First-principles data

At the DFT-LDA level, nickel selenide (NiSe2) in No. 164 shows a volume of the conventional unit cell (Z = 1) of 49.99 Å³.
At the GGA-PBEsol level, the Hf-Co-Pt compound Hf12Co3Pt in No. 202 shows a volume of the conventional unit cell (Z = 4) of 1166 Å³.
At the r²SCAN+rVV10 level, Co3NiGeSi3 in R3 shows a volume of the conventional unit cell (hexagonal axes, 24 atoms) of 262.4 Å³.
At the DFT-LDA level, fluorite TiO2 in Fm-3m shows a volume of the conventional unit cell (Z = 4) of 106.2 Å³ and a volume per atom of 8.848 Å³.
According to r²SCAN+U, lithium chromium oxide (Li2CrO3) in No. 8 has a volume of the conventional unit cell (Z = 4) of 202.3 Å³.
At the GGA-PBEsol level, La2Zr2O5Te2 in No. 139 shows a volume of the conventional unit cell of 437.1 Å³ and a number of formula units Z of 2.
At the r²SCAN level, the K-Sr-Sn compound K2SrSn4 in No. 63 shows a volume of the conventional unit cell (28 atoms) of 1187 Å³ and a volume per atom of 42.41 Å³.
According to PBEsol+D3, barium magnesium sulfide (BaMgS2) in No. 63 has a volume of the conventional unit cell (Z = 4) of 403.4 Å³.